Computed values

According to r2SCAN with spin–orbit coupling, holes in Sr₃Si₂As₄ in C2/c (remark: The undoped crystal's own electrons and holes change the coefficient by 10 μV/K or more up to 10¹⁸ per cm³ at 900 K, and the second set's often at heavier doping and lower temperature too. Those values hang on the gap, and on giving electrons and holes the same relaxation time. r2SCAN usually makes a gap too narrow. HSE06 gives these bands a gap of 1.47 eV) has an absolute Seebeck coefficient S(T = 600 K) at doping level N = 1e+18 cm⁻³ of 659 μV K⁻¹, an absolute Seebeck coefficient S(T = 600 K) at doping level N = 1e+19 cm⁻³ of 462 μV K⁻¹, an absolute Seebeck coefficient S(T = 600 K) at doping level N = 1e+20 cm⁻³ of 274 μV K⁻¹ and an absolute Seebeck coefficient S(T = 600 K) at doping level N = 1e+21 cm⁻³ of 105 μV K⁻¹.
At the HSE06 with spin–orbit coupling level, conduction electrons in strontium hydride chloride (SrHCl) in P4/nmm shows an absolute Seebeck coefficient S(T = 600 K) at doping level N = 1e+18 cm⁻³ of -506 μV K⁻¹, an absolute Seebeck coefficient S(T = 600 K) at doping level N = 1e+19 cm⁻³ of -310 μV K⁻¹ and an absolute Seebeck coefficient S(T = 600 K) at doping level N = 1e+20 cm⁻³ of -133 μV K⁻¹.
At the HSE06 with spin–orbit coupling level, conduction electrons in pyrite-type platinum diantimonide shows an absolute Seebeck coefficient S(T = 600 K) at doping level N = 1e+18 cm⁻³ of 107 μV K⁻¹, an absolute Seebeck coefficient S(T = 600 K) at doping level N = 1e+19 cm⁻³ of 47 μV K⁻¹, an absolute Seebeck coefficient S(T = 600 K) at doping level N = 1e+20 cm⁻³ of -169 μV K⁻¹ and an absolute Seebeck coefficient S(T = 600 K) at doping level N = 1e+21 cm⁻³ of -74 μV K⁻¹.
According to HSE06 with spin–orbit coupling, electrons in ZrSnO4 in I-4m2 has an absolute Seebeck coefficient S(T = 600 K) at doping level N = 1e+18 cm⁻³ of -491 μV K⁻¹, an absolute Seebeck coefficient S(T = 600 K) at doping level N = 1e+19 cm⁻³ of -296 μV K⁻¹ and an absolute Seebeck coefficient S(T = 600 K) at doping level N = 1e+20 cm⁻³ of -123 μV K⁻¹.
According to r2SCAN with spin–orbit coupling, conduction electrons in monoclinic zirconium dioxide in P2₁/c has an absolute Seebeck coefficient S(T = 600 K) at doping level N = 1e+18 cm⁻³ of -708 μV K⁻¹, an absolute Seebeck coefficient S(T = 600 K) at doping level N = 1e+19 cm⁻³ of -510 μV K⁻¹, an absolute Seebeck coefficient S(T = 600 K) at doping level N = 1e+20 cm⁻³ of -314 μV K⁻¹ and an absolute Seebeck coefficient S(T = 600 K) at doping level N = 1e+21 cm⁻³ of -136 μV K⁻¹.
According to r2SCAN with spin–orbit coupling, holes in Ba₂TaN₃ in C2/c has an absolute Seebeck coefficient S(T = 600 K) at doping level N = 1e+18 cm⁻³ of 784 μV K⁻¹, an absolute Seebeck coefficient S(T = 600 K) at doping level N = 1e+19 cm⁻³ of 585 μV K⁻¹, an absolute Seebeck coefficient S(T = 600 K) at doping level N = 1e+20 cm⁻³ of 387 μV K⁻¹ and an absolute Seebeck coefficient S(T = 600 K) at doping level N = 1e+21 cm⁻³ of 194 μV K⁻¹.
At the r2SCAN with spin–orbit coupling level, electrons in NaZnZr2F11 in C2/m (remark: The electrons are so heavy that they may hop rather than move in bands, which the calculation assumes) shows an absolute Seebeck coefficient S(T = 600 K) at doping level N = 1e+18 cm⁻³ of -800 μV K⁻¹, an absolute Seebeck coefficient S(T = 600 K) at doping level N = 1e+19 cm⁻³ of -602 μV K⁻¹, an absolute Seebeck coefficient S(T = 600 K) at doping level N = 1e+20 cm⁻³ of -403 μV K⁻¹ and an absolute Seebeck coefficient S(T = 600 K) at doping level N = 1e+21 cm⁻³ of -197 μV K⁻¹.
According to r2SCAN with spin–orbit coupling, conduction electrons in silver metaborate (AgBO₂) in C2/c has an absolute Seebeck coefficient S(T = 600 K) at doping level N = 1e+18 cm⁻³ of -564 μV K⁻¹, an absolute Seebeck coefficient S(T = 600 K) at doping level N = 1e+19 cm⁻³ of -366 μV K⁻¹, an absolute Seebeck coefficient S(T = 600 K) at doping level N = 1e+20 cm⁻³ of -181 μV K⁻¹ and an absolute Seebeck coefficient S(T = 600 K) at doping level N = 1e+21 cm⁻³ of -56 μV K⁻¹.
According to HSE06 with spin–orbit coupling, holes in indium gallium zinc oxide (ZnInGaO₄) in R3m has an absolute Seebeck coefficient S(T = 600 K) at doping level N = 1e+18 cm⁻³ of 760 μV K⁻¹, an absolute Seebeck coefficient S(T = 600 K) at doping level N = 1e+19 cm⁻³ of 562 μV K⁻¹, an absolute Seebeck coefficient S(T = 600 K) at doping level N = 1e+20 cm⁻³ of 365 μV K⁻¹ and an absolute Seebeck coefficient S(T = 600 K) at doping level N = 1e+21 cm⁻³ of 178 μV K⁻¹.
At the r2SCAN with spin–orbit coupling level, conduction electrons in BaVN₂ in Cmce (remark: The undoped crystal's own electrons and holes change the coefficient by 10 μV/K or more up to 10¹⁸ per cm³ at 300 K, up to 10²⁰ at 600 K and up to 10²¹ at 900 K, and the second set's often at heavier doping and lower temperature too. Those values hang on the gap, and on giving electrons and holes the same relaxation time. r2SCAN usually makes a gap too narrow) shows an absolute Seebeck coefficient S(T = 600 K) at doping level N = 1e+18 cm⁻³ of -67 μV K⁻¹, an absolute Seebeck coefficient S(T = 600 K) at doping level N = 1e+19 cm⁻³ of -133 μV K⁻¹, an absolute Seebeck coefficient S(T = 600 K) at doping level N = 1e+20 cm⁻³ of -351 μV K⁻¹ and an absolute Seebeck coefficient S(T = 600 K) at doping level N = 1e+21 cm⁻³ of -208 μV K⁻¹.
At the HSE06 with spin–orbit coupling level, conduction electrons in Lu₂O₂(O₂) in C2/m shows an absolute Seebeck coefficient S(T = 600 K) at doping level N = 1e+18 cm⁻³ of -797 μV K⁻¹, an absolute Seebeck coefficient S(T = 600 K) at doping level N = 1e+19 cm⁻³ of -599 μV K⁻¹, an absolute Seebeck coefficient S(T = 600 K) at doping level N = 1e+20 cm⁻³ of -401 μV K⁻¹ and an absolute Seebeck coefficient S(T = 600 K) at doping level N = 1e+21 cm⁻³ of -205 μV K⁻¹.
At the HSE06 with spin–orbit coupling level, holes in LiSiBO₄ in I-4 shows an absolute Seebeck coefficient S(T = 600 K) at doping level N = 1e+18 cm⁻³ of 849 μV K⁻¹, an absolute Seebeck coefficient S(T = 600 K) at doping level N = 1e+19 cm⁻³ of 651 μV K⁻¹, an absolute Seebeck coefficient S(T = 600 K) at doping level N = 1e+20 cm⁻³ of 453 μV K⁻¹ and an absolute Seebeck coefficient S(T = 600 K) at doping level N = 1e+21 cm⁻³ of 259 μV K⁻¹.